First-principles data

Sr3PdSi2 (P21/c) | HSE06 | theoretical least direct gap 0.34 eV | theoretical band gap with spin-orbit coupling 0.23 eV | theoretical least direct gap with spin-orbit coupling 0.34 eV
KAg2F4 (C2/c) | HSE06 | theoretical least direct gap 1.72 eV
AgMoTeO6 (P-31c, No. 163) | HSE06 | theoretical least direct gap 1.71 eV
C13H11ClF3NO2 (P-1, No. 2) | HSE06 | theoretical least direct gap 4.22 eV | theoretical band gap with spin-orbit coupling 4.20 eV
RbNaWS4 (P2_1/m, No. 11) | HSE06 | theoretical least direct gap 2.67 eV | theoretical band gap with spin-orbit coupling 2.61 eV | theoretical least direct gap with spin-orbit coupling 2.68 eV
Pb3(B3O7)(NO3) (Pnma, No. 62) | SCAN | theoretical least direct gap 3.45 eV
Cs2Al2Si3O10 (Fdd2, No. 43) | r2SCAN | theoretical least direct gap 5.56 eV
double perovskite cesium sodium scandium chloride (Fm-3m, No. 225) | r2SCAN+rVV10 | theoretical least direct gap 4.40 eV